Simulation summary

compound  symmetry  theory  direction-averaged CLTE at room temperature [×10⁻⁶ K⁻¹]  average Grüneisen parameter at room temperature  heat capacity at constant pressure (300 K) [J/(mol K)]  entropy at 298.15 K [J/(mol K)]
ordered ZnTe0.75Se0.25  P-43m  PET-OMAD-S (machine-learned potential)  7.929  0.820  48.20  80.10
Si3GeO8  Immm  PET-OMAD-S (machine-learned potential)  4.717  1.219  181.6  118.18